DFT results

When the (121) NaAg3O2 surface (Ibam) is calculated with r²SCAN (remark: may be polar), the surface energy is 0.8 J/m2. When the (001) ZnAl2Te2Se2 surface (C2) is calculated with r2SCAN+rVV10, the surface energy is 0.6 J/m2. When the (131) TiNb2C3 surface (C2/m) is calculated with r²SCAN, the surface energy is 1.6 J/m2. We ran r2SCAN+rVV10 on the (011) surface of Li2ZnSnSe4 (Pc) and found that its surface energy is 0.4 J/m2. When the (103) LaNi2Ge2 surface (I4/mmm) (Ni-terminated, with Ge beneath) is calculated with r²SCAN, the surface energy is 1.1 J/m2. When the (101) Ba5Sr4Mg surface (P4/mmm) (17.2 Å film) is calculated with BEEF-vdW (remark: doubtful: it includes the strain energy of another functional's geometry), the surface energy is 0.4 J/m2. We ran r²SCAN on the (111) surface of FeCo3 (P4/mmm) and found that its surface energy is 2.5 J/m2. We ran r²SCAN on the (11-20) NaAg2TlSe2 surface (P-3m1) (8.9 Å film) and found that its surface energy is 0.4 J/m2. When the (100) surface of Ti6RuFe (I4/mmm) (4.2 Å film) is calculated with GGA-PBEsol, the surface energy is 2.0 J/m2. We ran DFT-LDA on the (100) MgZnTe2 surface (Pna2_1) (11.4 Å film) (remark: doubtful: it includes the strain energy of another functional's geometry) and found that its surface energy is 0.4 J/m2. When the (011) AgAlTeS surface (I2_12_12_1) is calculated with r²SCAN, the surface energy is 0.4 J/m2. We ran r²SCAN on the (10-10) NbTi2C3 surface (P-3m1) (5.3 Å film) and found that its surface energy is 3.8 J/m2. When the (010) Y2NiGe6 surface (Amm2) (5.9 Å film) is calculated with HSE (remark: doubtful: it includes the strain energy of another functional's geometry), the surface energy is 1.2 J/m2. When the (111) Y2Rh2Si surface (C2/c) is calculated with r²SCAN, the surface energy is 1.5 J/m2. We ran r²SCAN on the (103) HfCuSiAs surface (P4/nmm) and found that its surface energy is 1.5 J/m2. When the (100) surface of SrAg2GeSi (I4mm) (8.7 Å film) is calculated with r²SCAN, the surface energy is 1.0 J/m2.